{"compound": "Co4Si (cobalt silicide)", "space_group": "I4/m", "system": "uniaxial strain ε = -0.5% along [001]", "method": "PBEsol+DMFT", "Sommerfeld coefficient [mJ/(mol K²)]": 35.375}
{"compound": "intermetallic MgGa12Al6", "space_group": "R-3m", "method": "r²SCAN", "energy above the ground-state hull [meV per atom]": 100, "E_coh [eV per atom]": 2.94, "DOS at the Fermi level [per eV per atom]": 0.34, "band-structure Sommerfeld coefficient γ_band [mJ/(mol K²)]": 15.2, "ρ [g/cm³]": 4.87}
{"compound": "ScZr2Ge2 (scandium zirconium germanide)", "space_group": "P4/mbm", "method": "r²SCAN", "energy above the ground-state hull [meV per atom]": 40, "E_coh [eV per atom]": 5.50, "DOS at the Fermi level [per eV per atom]": 0.54, "band-structure Sommerfeld coefficient γ_band [mJ/(mol K²)]": 6.35, "ρ [g/cm³]": 6.32}
{"compound": "intermetallic Ti2FeAu", "space_group": "P4/mmm", "method": "r²SCAN", "energy above the ground-state hull [meV per atom]": 33, "E_coh [eV per atom]": 4.69, "DOS at the Fermi level [per eV per atom]": 0.71, "band-structure Sommerfeld coefficient γ_band [mJ/(mol K²)]": 6.64, "ρ [g/cm³]": 9.44, "formation energy E_f calculated with spin–orbit coupling (SOC) [eV per atom]": -0.345}
{"compound": "V2C (vanadium carbide)", "space_group": "Pbcn", "method": "r²SCAN", "constant-volume heat capacity at 50 K [J/(mol K)]": 3.9, "constant-volume heat capacity at 100 K [J/(mol K)]": 19.8, "constant-volume heat capacity at 200 K [J/(mol K)]": 42.6, "constant-volume heat capacity at 298 K [J/(mol K)]": 54.9, "constant-volume heat capacity at 600 K [J/(mol K)]": 68.4, "constant-volume heat capacity at 1000 K [J/(mol K)]": 72.3, "experimental value": "heat capacity 55.9 J/(mol K) (α, 298.15 K)"}
{"compound": "TiNb3Se6 (titanium niobium selenide)", "space_group": "P6_322", "method": "r²SCAN", "energy above the ground-state hull [meV per atom]": 0.0, "E_coh [eV per atom]": 5.07, "DOS at the Fermi level [per eV per atom]": 0.06, "band-structure Sommerfeld coefficient γ_band [mJ/(mol K²)]": 1.5, "ρ [g/cm³]": 6.41}
{"compound": "Ti2Ta3Ge3 (titanium tantalum germanide)", "space_group": "P6_3/mcm", "method": "r²SCAN", "energy above the ground-state hull [meV per atom]": 30, "E_coh [eV per atom]": 6.13, "DOS at the Fermi level [per eV per atom]": 0.87, "band-structure Sommerfeld coefficient γ_band [mJ/(mol K²)]": 16.48, "ρ [g/cm³]": 11.06, "formation energy E_f calculated with spin–orbit coupling (SOC) [eV per atom]": -0.531}
{"compound": "Al3O3N", "space_group": "Pnma", "method": "r²SCAN", "constant-volume heat capacity at 50 K [J/(mol K)]": 2.1, "constant-volume heat capacity at 100 K [J/(mol K)]": 19.6, "constant-volume heat capacity at 200 K [J/(mol K)]": 72.8, "constant-volume heat capacity at 298 K [J/(mol K)]": 109.9, "constant-volume heat capacity at 600 K [J/(mol K)]": 153.3, "constant-volume heat capacity at 1000 K [J/(mol K)]": 166.6}